Simulation summary

Task: estimate the r2SCAN+rVV10 result for KZnAs(11-23) surface (P-6m2, No. 187).
Answer: specific surface energy 0.60 J m⁻²

Q: What does DFT-PBEsol give for Mg2PbSnSe4 (P2/m)?
A: The lowest zone-centre optic mode frequency (negative when imaginary) is 47.10 cm⁻¹, the lattice thermal conductivity at 300 K, averaged over x, y and z is 1.464 W/(m K) and the lattice thermal conductivity (κxx + κyy + κzz)/3 at 300 K with one isotope per element is 1.470 W/(m K).

Task: estimate the DFT (r2SCAN) result for Au4ZnSn (P2/m, No. 10).
Answer: plasma frequency 6.97 eV, root-mean-square Fermi velocity 11.1 ×10⁵ m/s, ρ0 × λ 11.9 ×10⁻¹⁶ Ω m², smallest principal plasma frequency 6.73 eV, maximum Drude plasma frequency 7.20 eV and resistivity × MFP along the best axis 11.4 ×10⁻¹⁶ Ω m²

Q: What does DFT (r2SCAN) give for CaLaMg10 (Pmmm, No. 47)?
A: The elastic tensor component C44 is 21.0 GPa, the elastic tensor component C55 is 27.9 GPa and the elastic tensor component C66 is 28.8 GPa.

Q: What does DFT (r2SCAN) give for MnCu4Sn(110) surface (F-43m, No. 216) (terminated by a half layer of Cu, with MnCu2Sn beneath)?
A: The site-projected magnetic moment of the outermost Mn atoms is 4.26 μ_B.

Task: estimate the DFT-PBEsol result for TiV2MoO6 (R3, No. 146) (+2.4% biaxial strain in the (11-20) plane).
Answer: lowest zone-centre optic mode frequency (negative when imaginary) 165.2 cm⁻¹

Task: estimate the DFT-PBEsol result for ZrZn5 (P2/m, No. 10).
Answer: density of electronic states g(E) within roughly 0.4 eV on either side of the Fermi level 0.387 states/eV per atom

Task: estimate the r2SCAN+rVV10 result for an Au(111)/AlF3(10−10) (rhombohedral trifluoride type) stack.
Answer: interface distance d_int 2.84 Å

Task: estimate the DFT (r2SCAN) result for alpha-ZnP2O6 (C2/c).
Answer: self-trapped hole level depth 2.40 eV and self-trapping energy for holes 0.80 eV

Task: estimate the DFT (r2SCAN) result for LaCrAsO (P4/nmm, No. 129).
Answer: net magnetic moment μ 0.00 μ_B/atom

Q: What does r2SCAN+rVV10 give for cobalt on the aluminum site (site 3 of 3) in FeAl6 (Cmcm, No. 63) (1 in 24)?
A: The substitution energy is 0.44 eV.

Task: estimate the DFT-PBEsol result for La3Pd2NiSn3 (P-62m, No. 189).
Answer: mean atomic volume 22.6 Å^3/atom

Q: What does r2SCAN+D3(BJ) give for SrCaI4 (P2/m) (+1% biaxial strain in the (100) plane)?
A: The lowest zone-centre optic mode frequency (negative when imaginary) is 36.46 cm⁻¹.

Q: What does hybrid DFT (HSE06) give for Zr6AlGaP (P-6, No. 174)?
A: The calculated energy band gap is 0.00 eV.

Q: What does DFT (r2SCAN) give for Fe2TiGa (Fm-3m)?
A: The dip position in the reflection spectrum is 450 nm and the reflectance at the local minimum of the reflection spectrum is 45 %.

Task: estimate the hybrid DFT (HSE06) result for Be4Te3Se (I-42m, No. 121).
Answer: calculated minimum direct energy gap 2.74 eV and calculated E_gap with SO coupling 2.45 eV